Formula  Symmetry  System  Theory  Remark  Result  experimental value
BPS<sub>4</sub>  I222  conduction-band electrons  r²SCAN with spin–orbit coupling  -  Seebeck coefficient at 900 K and a carrier concentration of 1e+18 cm⁻³ -695 μV K⁻¹; Seebeck coefficient at 900 K and a carrier concentration of 1e+19 cm⁻³ -497 μV K⁻¹; Seebeck coefficient at 900 K and a carrier concentration of 1e+20 cm⁻³ -301 μV K⁻¹; Seebeck coefficient at 900 K and a carrier concentration of 1e+21 cm⁻³ -127 μV K⁻¹  -
Sn(100) on top of corundum-type Al<sub>2</sub>O<sub>3</sub>(0001)  -  -  r²SCAN+rVV10  this method failed a lab check: a work of adhesion's change between two substrates  interfacial work of separation 0.67 J/m2; work of adhesion (limited to the metal's work of cohesion) 0.67 J/m2; contact angle 83 deg  Sn on Al2O3: work of adhesion = 0.204 J/m² (liquid metal, at metal's melting point)
InTi<sub>3</sub>N  Pm-3m  -  MACE-MPA-0 (machine-learned potential)  -  formation energy from the elements -0.91 eV atom⁻¹  -
α-Al<sub>2</sub>O<sub>3</sub>  -  La–vacancy defect pair (La<sub>Al</sub>–Vac<sub>Al</sub>)  HSE06 hybrid DFT  La_Al–v_Al(+2) can rearrange into a lower defect; the host may rearrange around La_Al–v_Al(+2); La_Al–v_Al(0) can rearrange into a lower defect; the host may rearrange around La_Al–v_Al(0); La_Al–v_Al can rearrange into a lower defect  transition level (+2/0) above E<sub>v</sub> 0.53 eV; transition level (+2/0) below E<sub>c</sub> 7.58 eV  -
BiCrSnO6  P42nm  -  r²SCAN with spin–orbit coupling  -  Cr orbital magnetic moment (spin quantization axis along a) -0.034 μ_B  -
ZnBa<sub>2</sub>Si<sub>2</sub>  C2/m  -  r2SCAN meta-GGA  -  incompressibility K 36.2 GPa  -
ZnAgMgCa  F-43m  -  r2SCAN meta-GGA  -  Ag 4d orbital occupancy per atom 9.9; occupied Ag 4d band center relative to the Fermi level -5.04 eV; Zn 3d orbital occupancy per atom 10; occupied Zn 3d band center relative to the Fermi level -7.35 eV  -
Al<sub>5</sub>Re<sub>3</sub>Sm<sub>4</sub>  Amm2  -  r2SCAN meta-GGA  -  density ρ 8.96 g/cm3; decomposition energy ΔE<sub>d</sub> (compound minus competing phases) 0 meV/atom; electronic density of states at the Fermi level N(E<sub>F</sub>) 0.50 per eV per atom  -
BaPt3Cu2  P6/mmm  -  HSEsol  -  density of states within about 0.2 eV of the Fermi energy 0.212 states/eV per atom  -
AcLiOI<sub>2</sub>  P4/nmm  -  r²SCAN+rVV10  -  formation energy from the elements -2.40 eV atom⁻¹  -
Ni<sub>2</sub>LuGe<sub>2</sub>  I4/mmm  -  mBEEF  -  volume per atom 15.1 Å3/atom  -
InRhY<sub>2</sub>  P4/mmm  -  r2SCAN meta-GGA  -  DOS(E<sub>F</sub>) 0.55 per eV per atom  -
RuLi<sub>4</sub>O<sub>5</sub>  C2/c  -  r2SCAN meta-GGA  -  E_above_hull 0.0 meV/atom; cohesive energy 4.45 eV atom⁻¹; density ρ 3.44 g/cm3  -
WN(0001) [P-6m2] contact to Ca<sub>3</sub>SnO(110) [Pm-3m]  -  -  r²SCAN+rVV10 with HSE06 band edges  this method failed a lab check: a barrier's change between two metals on one substrate  Schottky barrier height for electrons 0.62 eV; Schottky barrier height for holes -0.38 eV  -
Ta<sub>2</sub>N(10-10) [P-31m]/AlPO<sub>4</sub>(10-10) [P3<sub>1</sub>21] stack  -  -  r²SCAN+rVV10  -  shortest nearest-neighbour distance across the interface 2.18 Å  -
MgCs<sub>2</sub>H<sub>4</sub>  Pnma  -  r2SCAN meta-GGA  -  √⟨u²⟩ per Cartesian component for Cs at 298 K 0.179 Å; √⟨u²⟩ per Cartesian component for Mg at 298 K 0.153 Å; √⟨u²⟩ per Cartesian component for H at 298 K 0.250 Å  -